Calculated properties

Crystal, Symmetry, Theory, Bulk modulus B0 [GPa]
Li7Mg6, "R-3m, #166", DFT-r2SCAN, 26
Ta2Nb2In, "C2/m, #12", DFT-r2SCAN, 163
Li6PS5I, Cc, DFT-r2SCAN, 29
ZnIn2SnAs4, "I-42m, #121", SG4, 59